* Ca4Ga2As2S3 (space group P63/mmc): r²SCAN unit cell volume (Z = 2) 505.8 Å³, volume per atom 22.99 Å³
* Li15Mg3N7 (space group P3m1): r²SCAN unit cell volume 227.5 Å³, number of formula units Z 1